Calculated properties

r2SCAN gives Tb₂Rh₃Si₅ (#15) an interband ε_2 at 3 eV of 13 and an interband ε_2 at 5 eV of 11.
PET-OMat-S (machine-learned potential) predicts that the Sc₄Ir₂Rh (0001) surface (#166) (21.9 Å thick) has a surface energy σ of 0.98 J/m².
r2SCAN gives YZrRh (#62) a reflectance dip wavelength of 520 nm and a reflectance at the dip of 42 %.
AM05 gives TaTiB4 (Pmmm) (1 + 1 superlattice) a computed E_g of 0.00 eV.
PET-MAD-S 1.6 (machine-learned potential) predicts that BaPtInSn₂ (#44) has a compression modulus of 63 GPa.
HSE06 predicts that a neutral As vacancy (site 2 of 3) in In₂Ga₄As₅Sb (#5) (cell size N_atoms = 24) has a computed gap between the highest occupied and lowest unoccupied levels of 0.000 eV.
r2SCAN with HSE06 band edges gives a Ga-on-S antisite defect in Ga₂S₃ (#44) (Wyckoff 4d, x = 0, y = 0.33, z = 0.24, most favourable chemical potentials for this defect) (remark: further charges may be stable) a formation energy in the +1 charge state with the Fermi level at the valence band maximum of 1.86 eV, a formation energy in the 0 charge state with the Fermi level at the valence band maximum of 3.26 eV, a formation energy in the -1 charge state with the Fermi level at the valence band maximum of 3.93 eV, a formation energy in the -2 charge state with the Fermi level at the valence band maximum of 6.45 eV and a formation energy in the -3 charge state with the Fermi level at the valence band maximum of 9.32 eV.
r2SCAN predicts that VNiGe (#62) has a computed E_g of 0.00 eV.
HSEsol gives Hg₂CdTeSe₂ (#119) a net magnetic moment μ of 0.00 μ_B/atom.
r2SCAN gives Sr₃In₂Sn (#65) a N(E_F) of 0.30 per eV per atom.
r2SCAN+rVV10 predicts that CsCoPuSe₃ (#63) has an orbital-resolved DOS at E_F for Co 3d (eV⁻¹ per Co atom) of 0.15, an orbital-resolved DOS at E_F for Pu 6d (eV⁻¹ per Pu atom) of 0.033, an orbital-resolved DOS at E_F for Pu 5f (eV⁻¹ per Pu atom) of 0.52 and an orbital-resolved DOS at E_F for Se 4p (eV⁻¹ per Se atom) of 0.026.
r2SCAN gives Cu₂ZnIn (#123) a volume-normalized absorption cross section of a small nanosphere in water (400–700 nm) of 9.0 μm²/μm³ and a volume-normalized absorption cross section of a small nanosphere in water (700–1350 nm) of 4.0 μm²/μm³.
PBEsol gives AgSc2AsSe2 (I-4m2) (+3% uniaxial strain along [100]) (remark: without LO-TO splitting) a top zone-centre optical mode of 272 cm-1.
r2SCAN gives Dy₃Ni₆Ga₂ (#229) a cell volume per atom of 15.6 A^3/atom.
r2SCAN gives RbHg2O2 (P-1) a V_zz(Rb) of -5.46 ×10²¹ V/m², an asymmetry parameter η of the Rb EFG tensor of 0.85, a magnitude of the Rb quadrupole coupling constant of 17.6 MHz and a position of the highest-frequency peak in the rubidium NQR spectrum of 9.83 MHz.
HSE06 predicts that interstitial B in amorphous hafnium-silicon-nitrogen-oxygen (18.2 at.% Hf, 18.2 at.% Si, 18.2 at.% N and 45.5 at.% O) (⟨…⟩ over sites) (remark: this method missed its lab check in oxides; a learned potential made the glass; only 3 of 6 sites gave a value) has an E_vert(+1→+2) referenced to the valence band maximum of 0.09 eV and a vertical defect level below E_c, charge state +1 to +2 of 4.18 eV.
PBEsol predicts that Ag5Cu3 (I4mm) (remark: doubtful) has a Hill shear modulus of 37.29 GPa, an isotropic Young's modulus in the Voigt–Reuss–Hill (VRH) scheme of 102.3 GPa, a Poisson's ratio (Hill) of 0.371, a speed of sound (longitudinal, polycrystalline) of 4.207 km/s, a v_t (polycrystal) of 1.903 km/s and a Debye temperature from elastic wave velocities of 260.7 K.
r2SCAN gives β-ThAs₂ a volume-normalized absorption cross section of a small nanosphere in water (400–700 nm) of 14 μm²/μm³ and a volume-normalized absorption cross section of a small nanosphere in water (700–1350 nm) of 7.8 μm²/μm³.
r2SCAN predicts that TlLa₂ScO₆ (#14) has a computed minimum vertical gap between the valence and conduction bands of 3.60 eV and a computed fundamental gap including spin–orbit effects of 3.20 eV.
r2SCAN with spin–orbit coupling predicts that negative charge carriers (e⁻) in SrTa₂O₃(PO₄)₂ (#166) has a maximum S²σ/τ at 300 K for abs(S) ≥ 100 μV/K of 4.7 ×10¹⁰ W/(m K² s).
TASK gives Zn₂BiSbO₆ (#148) a computed E_g of 3.37 eV.
r2SCAN predicts that SrPb2Br5Cl (Cm) has a cell volume per atom of 34.9 A^3/atom.
r2SCAN+rVV10 gives SrAs (P-62m) a per-axis rms displacement of Sr atoms from equilibrium at 298 K of 0.097 Å and a per-axis rms displacement of As atoms from equilibrium at 298 K of 0.098 Å.
r2SCAN predicts that Y(SeO₃)₂ (#14) has an yttrium 4d occupation number per atom of 1.1, an occupied Y 4d band centre relative to the VBM of -3.39 eV, a selenium 4p occupation number per atom of 2.0, an occupied Se 4p band centre relative to the VBM of -4.84 eV, an oxygen 2p occupation number per atom of 4.8 and an occupied O 2p band centre relative to the VBM of -2.62 eV.